DFT results

| Formula | Space group | Functional | Remark | Result |
|---|---|---|---|---|
| cesium thallium trichloride | Fm-3m, #225 | vdW-DF2 | - | unit-cell volume 1526 Å³; number of atoms in the cell 40 |
| ThCo2SiC | Cmcm, #63 | r2SCAN | - | cell volume 280.8 Å³; number of atoms in the cell 20 |
| TiAl3C3 | P63/mmc, #194 | PBEsol | - | cell volume 152.1 Å³; number of atoms in the cell 14 |
| Zn4InAsSe4 | P1, #1 | r2SCAN+rVV10 | - | conventional cell volume (Z = 1) 236.4 Å³ |
| Al2ZrN3 | R3m | r2SCAN | - | cell volume (hexagonal axes) 401.4 Å³; number of formula units Z 6 |
| TlAt | Fm-3m | LAK | - | conventional cell volume (8 atoms) 392.2 Å³ |
| CaYSe2 | P63/mmc, #194 | SevenNet-l3i5 (machine-learned potential) | - | unit cell volume (8 atoms) 203.6 Å³ |
| CoIrGe2Si2 | R-3m | PBEsol | - | cell volume (hexagonal axes) 266.6 Å³; number of formula units Z 3 |
| MnThI6 | R-3, #148 | r2SCAN+rVV10 | - | cell volume (hexagonal axes, 24 atoms) 950.9 Å³ |
| MoRu2Co3 | P3m1, #156 | PBEsol | - | conventional cell volume 73.50 Å³; number of atoms in the cell 6 |
| Li2ScBS4 | I-4, #82 | MACE-MPA-0+D3(BJ) (machine-learned potential) | - | conventional cell volume 292.3 Å³; number of atoms in the cell 16 |
| Ba3CaSe4 | Pm-3m, #221 | r2SCAN | - | unit cell volume 275.9 Å³; number of atoms in the cell 8 |
| cadmium metal | Fm-3m, #225 | PBEsol | doubtful | unit cell volume (4 atoms) 84.23 Å³ |
| LuO2 | C2/m, #12 | HSE06 | - | unit cell volume 146.5 Å³; number of formula units Z 4 |
| stishovite (silicon dioxide) | - | WC | - | unit cell volume (Z = 2) 47.50 Å³ |
| NaAgSnSe3 | P21/m, #11 | r2SCAN+rVV10 | - | cell volume V 298.8 Å³; number of formula units Z 2; volume per atom 24.90 Å³ |
| Ba2Mg3GaGe4 | P-4m2, #115 | r2SCAN | - | unit cell volume (Z = 1) 242.1 Å³ |
| TaNCl | P21/m, #11 | r2SCAN+rVV10 | - | unit-cell volume 206.4 Å³; number of atoms in the cell 12 |
| La5Bi3 | P63/mcm, #193 | r2SCAN+rVV10 | - | cell volume (16 atoms) 544.6 Å³ |
| Cr3P4 | Immm | PBEsol | - | unit cell volume 166.3 Å³; number of atoms in the cell 14 |
| Cd2Sb2Se3S2 | R3m, #160 | r2SCAN+rVV10 | - | unit cell volume (hexagonal axes, 27 atoms) 706.3 Å³ |
| tetragonal strontium zirconium oxide | I4/mcm, #140 | PBEsol | - | unit cell volume (Z = 4) 274.9 Å³ |
| ZrRuPdGa | I-4m2, #119 | rSCAN | - | volume of the unit cell 126.5 Å³; number of atoms in the cell 8 |
| Al3P2Sb | Imm2 | PBEsol | - | volume of the conventional unit cell 275.9 Å³; number of formula units Z 2 |